| compound | symmetry | system | functional | remark | result |
|---|---|---|---|---|---|
| TaScSr₂S₆ | P2₁/c, no. 14 | - | r²SCAN shifted to the HSE06 gap | - | zero-frequency electronic refractive index 2.90; electronic contribution to the dielectric constant 8.42; 589 nm refractive index 3.92; Δn(λ → ∞) 0.056; refractive-index anisotropy at 589 nm 0.138; photon energy hν at the 1 per micron onset of direct absorption 1.79 eV |
| AgLi₃ | Cmmm, no. 65 | - | N12 | - | computed electronic band gap 0.00 eV |
| NiMn₃Nb₂ | R3̄m, no. 166 | - | r2SCAN | - | N(EF) 1.04 per eV per atom |
| Ir₂CoTi | P4/mmm, no. 123 | - | r²SCAN + SOC | - | magnetocrystalline anisotropy constant 3.05 MJ/m³; magnetic anisotropy ΔE 1.0 meV per magnetic atom |
| Bi5O2S5 | C2/m | - | r2SCAN | - | electronic density of states N(EF) with SO coupling 0.24 per eV per atom |
| InZn₃Pd₄Sr₂ | P4̄m2, no. 115 | neutral Sr monovacancy (V_{Sr}), 30-atom cell | PBEsol | - | density of electronic states g(E) within roughly 0.4 eV on either side of the Fermi level 0.361 states/eV per atom |
| CoCrSe3 | Cmc21 | - | r²SCAN + SOC | - | local orbital moment on Co for spin quantisation along the c axis 0.065 Bohr magnetons; orbital magnetic moment of cobalt with spins along the a axis 0.073 Bohr magnetons |
| Hg₂At₃Br | Cm, no. 8 | - | PET-MAD-S 1.6+D3(BJ) (machine-learned potential) | - | formation energy from the elements -0.48 eV per atom |
| Hg₂Ta₃Hf₄B₁₂ | P3̄m1, no. 164 | - | r2SCAN | - | net magnetic moment μ 0.00 μB/atom |
| AlZn₂AsO₆ | C2/c, no. 15 | negative charge carriers (e⁻) | r²SCAN + SOC | - | largest ratio of power factor to scattering time at 300 K 2.3 ×10¹⁰ W/(m K² s); largest ratio of power factor to scattering time at 600 K 6.3 ×10¹⁰ W/(m K² s); largest ratio of power factor to scattering time at 900 K 11 ×10¹⁰ W/(m K² s) |
| MoWGaO₆ | Pc, no. 7 | - | r²SCAN+U | - | electron effective mass at 9° from the a axis 2.1 m_0; me*[010] 2.3 m_0; electron effective mass at 9° from c* 9.7 m_0 |
| VZn₂N₃ | Cmc2₁, no. 36 | - | r²SCAN + SOC | - | S_undoped(900 K) -150 μV/K |
| Mo₃Se₄ | R3̄, no. 148 | - | r²SCAN+rVV10 | - | formation energy from the elements -0.59 eV per atom |
| GaTiMg₂ | P4/mmm, no. 123 | - | MACE-MPA-0 (machine-learned potential) | - | lowest ω_opt(Γ) (< 0 if imaginary) 132.1 cm-1 |
| In₂O₅P | P1̄, no. 2 | P monovacancy (V_{P}), in the growth that favours it most | r²SCAN with HSE06 band edges | - | formation energy E_f of the defect with charge +2 for a Fermi level at the top of the valence band 5.84 eV; formation energy E_f of the defect with charge +1 for a Fermi level at the top of the valence band 6.10 eV; formation energy E_f of the defect with charge 0 for a Fermi level at the top of the valence band 7.23 eV; formation energy E_f of the defect with charge -2 for a Fermi level at the top of the valence band 12.07 eV; formation energy E_f of the defect with charge -3 for a Fermi level at the top of the valence band 13.80 eV |
| Cr₂BiYO₈ | F222, no. 22 | - | Meep, on r²SCAN+U with the gap of HSE06 | - | extinction ratio of the wire-grid polariser at a wavelength of 365 nm 2.1 dB; transmission of the wire grid at 365 nm 91 % |
| Cu3Zn2O5 | P222 | - | r2SCAN | - | formation energy from the elements -1.07 eV per atom |
| C₂H₅LiO₂ | Pbca, no. 61 | - | r²SCAN+rVV10 | - | bulk modulus −V(∂P/∂V) 19.2 GPa |
| Zn₃Cu₂Ba | P6/mmm, no. 191 | - | r2SCAN | - | free-carrier plasma energy without interband screening 5.72 eV; minimum unscreened plasma energy over polarizations 4.73 eV; lowest volume plasmon energy Ep 10.35 eV; negative of the ratio of the real to the imaginary part of the permittivity at 633 nm 0.76; total solar absorptance of an opaque surface 28 %; fraction of daylight transmitted by a 10-nm-thick film 29 % |
| Ni₂CaO₄ | P2₁/m, no. 11 | (010) surface | r2SCAN | - | surface ionization energy 4.68 eV |
| AlInAu₂Sr | P4/nmm, no. 129 | - | r2SCAN | - | magnitude of the In quadrupole coupling constant 94.1 MHz; highest nuclear quadrupole resonance frequency of indium 15.7 MHz; principal component of the electric field gradient at the aluminum site -0.73 ×10²¹ V/m²; asymmetry parameter η of the Al EFG tensor 0.00; magnitude of the Al quadrupole coupling constant 2.58 MHz; highest nuclear quadrupole resonance frequency of aluminum 0.774 MHz |
| CsH₄I₃ | C2/m, no. 12 | - | r²SCAN+rVV10 | - | electron effective mass at 20° from [101] 0.30 m_0; me*[010] 2.7 m_0 |
| PaHg₃Se₂Br₆ | C2/m, no. 12 | - | r²SCAN+rVV10 | - | net magnetic moment μ 0.00 μB/atom |
| BiGeF5 | P1 | - | r2SCAN | - | Bi 6s electron count per atom (filled states) 1.9; centroid of the occupied Bi 6s PDOS (E_VBM = 0) -7.88 eV; Bi 6p electron count per atom (filled states) 1.0; centroid of the occupied Bi 6p PDOS (E_VBM = 0) -4.60 eV; Ge 4s electron count per atom (filled states) 1.7; centroid of the occupied Ge 4s PDOS (E_VBM = 0) -3.30 eV |
| Sn₄AlGaRb₂ | C2, no. 5 | - | HSE06 | - | computed Eg (direct) 0.93 eV |
| La₃SbO₃ | C2/m, no. 12 | - | HSE06 + SOC | - | intrinsic electron or hole concentration at 600 K 8.3e+14 per cm³; intrinsic electron or hole concentration at 900 K 1.1e+17 per cm³ |
| NiBaGe₂ | Cmcm, no. 63 | - | r2SCAN | - | V/N 21.8 Å³/atom |
| TiZrSc | Cmcm, no. 63 | - | r2SCAN | - | magnitude of the Zr quadrupole coupling constant 9.25 MHz; highest nuclear quadrupole resonance frequency of zirconium 2.47 MHz; principal component of the electric field gradient at the titanium site 1.97 ×10²¹ V/m²; asymmetry parameter η of the Ti EFG tensor 0.04; magnitude of the Ti quadrupole coupling constant 11.8 MHz; highest nuclear quadrupole resonance frequency of titanium 2.53 MHz |
| a-S-Ge-Te (31 at.% Ge and 31 at.% Te, balance S) | - | - | r²SCAN with HSE06's shift | a learned potential made the glass; this method failed a lab check: Tauc gap, between like materials | computed Tauc gap 0.968 eV |
| Mn2Ga3 | P-3m1 | - | r2SCAN | - | log-log slope of magnetic moment versus volume 0.72; bulk modulus −V(∂P/∂V) 80.3 GPa |
| AlCs₂F₅ | P4/mmm, no. 123 | - | PBEsol | - | B0 27 GPa |
| K₂BiMoO₈P | Ibca, no. 73 | - | r2SCAN | - | 44 component of the elastic stiffness tensor in Voigt notation 14.8 GPa; 55 component of the elastic stiffness tensor in Voigt notation 6.6 GPa; 66 component of the elastic stiffness tensor in Voigt notation 20.0 GPa |